First-principles data

DFT-r2SCAN gives rhombohedral CoPtF₆ in R3̄, #148 a lowest Γ-point phonon frequency excluding acoustic modes (imaginary reported as negative) of 148.6 1/cm. DFT-PBEsol predicts that orthorhombic TiAg₂ in Cmmm, #65 has a lowest Γ-point phonon frequency excluding acoustic modes (imaginary reported as negative) of 94.74 1/cm. SevenNet-l3i5 (machine-learned potential) predicts that orthorhombic AlNbO₄ in Cmcm, #63 has a lowest Γ-point phonon frequency excluding acoustic modes (imaginary reported as negative) of 122.3 1/cm. PET-OMAD-S (machine-learned potential) gives hexagonal Nb₅Ta in P6̄2m, #189 a lowest Γ-point phonon frequency excluding acoustic modes (imaginary reported as negative) of -54.51 1/cm. DFT-PBEsol gives tetragonal BaCaBi in P4/nmm, #129 a lowest Γ-point phonon frequency excluding acoustic modes (imaginary reported as negative) of 37.44 1/cm. DFT-r2SCAN predicts that cubic LiCaCoH₆ in F4̄3m, #216 has a lowest Γ-point phonon frequency excluding acoustic modes (imaginary reported as negative) of 174.8 1/cm, a mean electronic dielectric constant ε∞ of 3.967, a mean long-wavelength refractive index of 1.992 and an optical anisotropy Δn (ne − no) of 0.000. DFT-PBEsol predicts that tetragonal NaZn₂AlTe₄ in I4̄2m, #121 has a lowest Γ-point phonon frequency excluding acoustic modes (imaginary reported as negative) of 35.00 1/cm. SevenNet-0 (machine-learned potential) predicts that tetragonal TaPtNiCu in I4̄m2, #119 has a lowest Γ-point phonon frequency excluding acoustic modes (imaginary reported as negative) of 97.66 1/cm.